First-principles data

| Formula | Functional | Remark | Conduction-band offset (AgTaO3 minus Sr0.5Pb0.5Zr0.75Ti0.25O3) [eV] |
|---|---|---|---|
| Sr0.5Pb0.5Zr0.75Ti0.25O3/AgTaO3 on NdScO3(001) | a dielectric-dependent hybrid + SOC | this method failed a lab check: barrier for electrons | -0.586 |